Simulation summary

| Compound | Space group | Case | Method | Result |
|---|---|---|---|---|
| Na3Ni2SbO6 | C2/m | - | r2SCAN+U | maximum on-site magnetic moment 1.70 Bohr magnetons; magnetisation μ_0M 0.00 T; energy change from FM to the most stable non-FM ordering -2 meV per magnetic atom |
| Pt2ScInTe5 | P3m1 | - | r2SCAN+rVV10 | cell volume per atom 27.1 Å³/atom |
| RbNa2SbS4 | I-42m | - | r2SCAN+rVV10 | electron effective mass in the ab plane 1.2 m_e; effective mass of electrons along the crystallographic c axis 0.91 m_e |
| Y2Rh5B2Sb | P4/mbm | - | r2SCAN | formation energy from the elements -0.84 eV atom⁻¹ |
| Ba4Zn3Ga5 | P-6m2 | - | r2SCAN | ω_p,mid/ω_p,max (principal values) 1; flat-surface solar absorptance 47 %; visible light transmittance of a film 10 nm thick 50 %; quasi-static Q_LSPR (−ε_1/ε_2) at 633 nm 0.67; reflectance at 633 nm 57 %; polarization contrast in reflectance at 633 nm 34 points |
| Mg3FeAl9Si5 | P-62m | Zn substituting for Al (3-fold site), 1 in 18 | PET-OMat-S (machine-learned potential) | substitutional energy 0.38 eV |
| Ba2LaOsO6 | Fm-3m | - | r2SCAN | magnetization M 0.00 Bohr magnetons per atom |
| Mg4CdS5 | I-4m2 | S_i defect | r2SCAN with HSE06 band edges | FWHM at 300 K of the luminescence from electron capture by a centre of charge +1 0.40 eV |
| CsKEu2Bi2 | P4mm | - | r2SCAN+rVV10 | m_e* 0.75 m_e |
| CaMn2HfO6 | R3 | - | r2SCAN + spin-orbit coupling | spin magnetization 0.80 T |
| EuGeN2 | I-42d | - | r2SCAN shifted to the HSE06 gap | calculated onset–gap separation (E_onset − E_gap) 0.40 eV; lowest photon energy with direct absorption coefficient α_dir ≥ 10 μm⁻¹ 2.73 eV; direct optical absorption coefficient α at λ = 589 nm 0.00 per μm; maximum theoretical PV efficiency for a 0.5-micrometer-thick absorber (direct absorption only) 8.5 % |
| Hf2Sn | I4/mmm | -1.5% equibiaxial strain in (001) | HSE06 | calculated band gap 0.00 eV |
| CaMnOSe | Pca21 | - | r2SCAN | electron effective mass along b 0.34 m_e; effective mass of electrons along the crystallographic c axis 0.49 m_e; electron m* (∥ a) 0.51 m_e |
| Sr2Al2SiO7 | Cmm2 | - | r2SCAN | cell volume per atom 13.5 Å³/atom |
| Pnma LaLuO3(100) on I4mm Pb2ZrTiO6(100) [perovskite (110)] | - | - | r2SCAN+rVV10 | shortest distance across the interface 1.96 Å |
| Tl2TiF6 | P-3m1 | - | r2SCAN | per-atom electron population of the occupied F(2p) states 5.5; mean energy of the filled fluorine 2p states measured from the valence band edge -2.55 eV |